DFT results

DFT-HSE06 predicts that KAsBr3 (space group C2/m) has a calculated direct band gap of 3.33 eV and a calculated E_g^SOC of 3.28 eV.
r2SCAN+rVV10 predicts that BiPb2Eu (space group P4/mmm) has a density of states at the Fermi energy including spin-orbit interaction of 0.67 per eV per atom.
r2SCAN+rVV10 gives TiRb2PoS2 (space group Cmcm) an electron mass parallel to the c-axis of 0.35 m₀, a conduction-band effective mass along a of 9.4 m₀ and an effective mass of electrons along the crystallographic b axis of 10 m₀.
DFT-HSE06 predicts that a corundum-type In2O3(01-12) slab (outermost layer O, subsurface In, from the bulk band edges) has a CBM depth below vacuum of 4.44 eV. As measured, In2O3 (Ia-3) has a surface electron affinity of 4.5 eV.
a learned potential, on a structure that the potential relaxed and DFT didn't predicts that LiZr12C6N3Cl6 (space group P-31m) has an equilibrium volume V_0 from ML force field relaxation only (no DFT relaxation) of 14.99 Å^3/atom, an E_f (MLIP energy and geometry, not DFT-relaxed) of -1.577 eV per atom and a MLIP energy above competing phases (MLIP-relaxed structure, no DFT relaxation) of 55 meV/atom.
r2SCAN with HSE06 band edges predicts that zirconium at the yttrium position in YAG (Al5Y3O12) (space group Ia-3d) has a number of unpaired spins in charge state +1 of 0.00, a number of unpaired spins in charge state 0 of 1 and a number of unpaired spins in charge state -1 of 0.00.
DFT-r2SCAN gives TcLaNa2N4 (space group Pmn21) a V/N of 16.8 Å^3/atom.
r2SCAN+U with independent particles and HSE06's gap, where absorption reaches 1 per μm gives calcite-type VBO3 (space group R-3c) (based on the r²SCAN + U crystal structure) (remark: by direct transitions alone, 0.32 eV above the indirect gap) a calculated E_g^opt of 3.14 eV.
DFT-HSE06 predicts that K2PtF6 (space group P-3m1) has an optical dielectric constant of 2.29, a refr. index of 1.51, an optical birefringence of 0.040, a sub-gap reflectivity R of 0.042 and an α_el of 9.48 Å³ per formula unit. When it is measured, the refractive index is 1.532 (single crystal, middle principal value).
DFT-r2SCAN gives a disordered solid solution of BaxSr1−xMoO4 (x = 0.65) (space group I41/a) a mixing energy of 6.0 meV/atom, a solid-solution interaction parameter W of 0.157 eV per shared site, a crystal density of 4.84 g/cm3 and a relative volume deviation from Vegard's law of 0.0 %.
DFT-HSE06 predicts that Pa2LiCs2Se6 (space group C2/m) has a calculated direct band gap of 1.07 eV.
DFT-r2SCAN predicts that Cu2RhCa2 (space group Immm) has a principal component of the electric field gradient at the copper site of 5.99 ×10²¹ V/m², an asymmetry parameter η of the Cu EFG tensor of 0.09, an unsigned quadrupole coupling constant (QCC) of Cu of 31.9 MHz and a highest-frequency Cu NQR line of 15.9 MHz.
DFT-HSE06 predicts that rhodochrosite (MnCO3) (space group R-3c) has a calculated direct band gap of 5.60 eV.
DFT-r2SCAN predicts that PdCaTe (space group P63mc) has a shear modulus μ of 22.0 GPa, a tensile modulus of 58.7 GPa, a Poisson's coefficient ν of 0.33, a crystal density of 6.30 g/cm3, a bulk modulus of 50.6 GPa and an elastic anisotropy (universal index) of 0.99.
r2SCAN+rVV10 predicts that a film of orthorhombic YSi(010) on orthorhombic ZnCl2(010) (remark: this method failed a lab check: work of separation) has a separation work of 1.37 J m⁻².
DFT-r2SCAN predicts that Mn2RhIr6 (space group C2/m) has a Mn 3d projected DOS at the Fermi level (states/eV per Mn atom) of 0.50, a Rh 4d projected DOS at the Fermi level (states/eV per Rh atom) of 1.02 and an Ir 5d projected DOS at the Fermi level (states/eV per Ir atom) of 0.89.